| crystal | space group | method | color coordinate L* | a* | CIELAB b* | chroma C* |
|---|---|---|---|---|---|---|
| SrLaPd₄Sn₂ | P6̄m2 | r2SCAN | 68 | 2 | 3 | 3 |
| HoMg₂ | P6₃/mmc | r2SCAN | 75 | 3 | -7 | 7 |
| Mg₃Zr₂Ga₃ | Pmmm | r2SCAN | 78 | -2 | 0.00 | 2 |
| KCuZrTeS₂ | Cmcm | r2SCAN+rVV10 | 64 | 5 | -6 | 8 |
| La₃Ag₄Sn₄ | Immm | r2SCAN | 76 | 1 | -3 | 3 |
| Sc₂Hf₂Sn₂C | I4/mmm | r2SCAN | 75 | -6 | 4 | 7 |
| LuMn₂Si₂ | I4/mmm | r2SCAN | 75 | 3 | 1 | 3 |
| SrAu₄Al | Cmcm | r2SCAN | 90 | -2 | 4 | 4 |
| CaCu₃Zn₂ | Cmcm | r2SCAN | 88 | 0.00 | 5 | 5 |
| Ti₃CO₃ | P2₁/m | r2SCAN | 59 | 15 | 12 | 20 |
| U₃Fe₂Ge₇ | Cmmm | r2SCAN | 76 | 3 | 3 | 4 |
| Rb₂PtI₅ | Cmmm | r2SCAN+rVV10 | 52 | 0.00 | 20 | 20 |
| ZrPd₉Al₂ | P4/mmm | r2SCAN | 83 | -4 | 0.00 | 4 |
| BaCa₆Mg₆ | Immm | r2SCAN | 86 | 5 | 6 | 8 |
| Zr2AlN | R-3m | r2SCAN | 79 | -1 | 1 | 1 |
| SrAu₆Zn₆ | Immm | r2SCAN | 88 | 2 | 0.00 | 2 |
| Ca₂Mg₃Ni₂ | C2/m | r2SCAN | 82 | 2 | -3 | 3 |
| AgZn₄Ga₅ | C2/m | r2SCAN | 93 | 0.00 | 0.00 | 0.00 |
| LaCo₂Ru | R3̄m | r2SCAN | 81 | 0.00 | -1 | 1 |
| Pd₃Ge | Immm | r2SCAN | 79 | 2 | 11 | 11 |
| Pt₃AgB | Imm2 | r2SCAN | 80 | 0.00 | 8 | 8 |
| ScZnAlGe₂ | P3m1 | r2SCAN | 74 | 4 | -8 | 8 |
| Rb₂TlTeSe | P2₁/m | r2SCAN+rVV10 | 49 | 2 | -9 | 10 |
| Ba₃RhPt₆B₂ | R3̄m | r2SCAN | 75 | 3 | 2 | 4 |